Computed values

We ran PBEsol on Co3AgPd2Sb6 (R-3) and found that its unit cell volume (hexagonal axes, Z = 3) is 664.7 Å³.
When Nb3V5Pd (Imm2) is calculated with MACE-MPA-0 (machine-learned potential), the unit cell volume is 273.8 Å³ and the number of atoms in the cell is 18.